First-principles data

According to DFT (PBEsol), BaPd3Ga2 [No. 191] has a density of states within about 0.2 eV of the Fermi level of 0.255 states/eV per atom, a shear modulus (Hill average) of 48.17 GPa, a Young's modulus (Hill average) of 125.8 GPa, an elastic constant C11 of 166.1 GPa, an elastic constant C12 of 63.08 GPa and an elastic constant C13 of 80.61 GPa.
At the SevenNet-l3i5 (machine-learned potential) level, BaSrSn4O6 [Amm2] shows a volume of 20.9 Å³/atom.
At the DFT (r2SCAN) level, Ti6PdZn [No. 200] shows a plasma frequency of 1.93 eV, a rms Fermi velocity of 1.49 ×10⁵ m/s and a resistivity times mean free path of 21.4 ×10⁻¹⁶ Ω m².
At the r2SCAN+rVV10 level, Ba2YS3 [No. 164] shows an elastic constant (C11) of 101 GPa, an elastic constant (C12) of 30.6 GPa, an elastic constant (C13) of 47.1 GPa, an elastic constant (C33) of 107 GPa, an elastic constant (C44) of 51.6 GPa and an elastic constant (C14) of 19.3 GPa.
At the r2SCAN+rVV10 level, Sr3SiAs4 [Pnma] shows a mean Bader basin volume (Sr) of 20.3 Å³, a mean Bader basin volume (Si) of 13.8 Å³ and a mean Bader basin volume (As) of 34.5 Å³.
At the r2SCAN+rVV10 level, C8H10Br2 [No. 15] shows a mean Bader basin volume (C) of 9.2 Å³, a mean Bader basin volume (H) of 6.2 Å³ and a mean Bader basin volume (Br) of 34.8 Å³.
According to DFT (LDA), CsH2N [No. 8] has a volume of 16.7 Å³/atom.
At the HSE06 + SOC level, AlAs/Al0.875Ga0.125As on Al0.875Ga0.125As(001) shows an electron barrier from the first layer into the second of 0.070 eV, a hole barrier from the first layer into the second of -0.076 eV, a theoretical first layer's gap of 1.991 eV and a theoretical second layer's gap of 1.985 eV.
At the PET-OMat-S (machine-learned potential) level, ZrAu3S4 [No. 215] shows a volume of 27.1 Å³/atom.
According to MS-B86bl, HfMo2N2 [No. 71] has a density of states within about 0.2 eV of the Fermi level of 0.467 states/eV per atom.
According to DFT (r2SCAN), Sc4Ir7Sn6 [No. 229] has a bulk modulus of 166 GPa.
According to r2SCAN+rVV10, BaBi2F12 [No. 2] has an energy above hull of 0.0 meV/atom, a cohesive energy of 3.73 eV/atom, a density of 6.05 g/cm³ and a formation energy with spin-orbit coupling of -2.469 eV/atom.